At the DFT-r2SCAN level, Sr2YAg2 (P4/mbm, #127) (remark: metallic, and in good metals electrons carry most of the heat) shows a Pugh's ratio B/G of 2.46, a longitudinal speed of sound of 3.29 km s⁻¹, a transverse elastic wave velocity v_t of 1.69 km s⁻¹, an average elastic wave velocity v_m of 1.89 km s⁻¹, a θ_Debye of 178 K and a κ_min of 0.37 W m-1 K-1. According to r2SCAN+rVV10, a cubic TaC(100)/hexagonal Pr(0001) junction has a work of separation of 2.64 J/m², a shortest distance across the interface of 2.57 Å and a ΔΦ (TaC relative to Pr) of 0.31 eV. According to optB86b-vdW, Pt5Zn4Ga (Cmmm, #65) has a mean atomic volume of 14.4 Å³ per atom. At the r2SCAN+rVV10 level, Fm-3m Al(111) on P3121 GeO2(10-11) shows a shortest distance across the interface of 1.85 Å and an interface dipole of -0.297 eV. According to r2SCAN+rVV10, Cs4MnAs2S8 (P-1, #2) has an As 4p electron count per atom (filled states) of 2.8, a S 3p electron count per atom (filled states) of 4.8 and a VBM-referenced center of mass of the occupied S 3p partial DOS of -2.29 eV. According to DFT-r2SCAN, Zr2Ir3In2 (R-3m, #166) has a ħω_p of 3.69 eV, a square root of the mean-square Fermi velocity of 6.02 ×10⁵ m/s, a resistivity–mean free path product (ρλ) of 22.5 ×10⁻¹⁶ Ω m², a smallest principal plasma frequency of 3.46 eV, a largest principal value of ω_p of 4.12 eV and a resistivity scaling figure of merit ρλ for the best axis of 18.4 ×10⁻¹⁶ Ω m². At the DFT-HSE06 level, AlPoAt (Pnma, #62) shows a theoretical bandgap of 2.06 eV. At the DFT-r2SCAN level, CrNiAs2 (Pnnm, #58) shows a mean Bader atomic volume of chromium of 10.6 Å3, a mean Bader atomic volume of nickel of 11.6 Å3 and a mean Bader atomic volume of arsenic of 19.9 Å3. At the DFT-r2SCAN level, HfNi3H (Pm-3m) shows a mean atomic volume of 10.7 Å³ per atom. According to r2SCAN with HSE06 band edges, Al on C's site in Y4C7 (P21/c) (site 4e at 0.3 0.65 0.24) has a (0/-1) charge transition level above the VBM of 0.33 eV and a (0/-1) charge transition level below the CBM of 0.85 eV. At the DFT-HSE06 level, CsPrTa2O7 (P4/mmm, #123) (remark: 4f levels left out) shows a theoretical bandgap of 3.69 eV. According to G0W0+BSE, Na2H4ScO4Cl (P4/nmm, #129) (on the lattice of Na2H4AlO4Cl) has an E_b^exc of the direct-exciton ground state of 1.593 eV, an E_opt (first bright exciton) of 6.215 eV and a refractive index at 589 nm including excitonic effects of 1.664.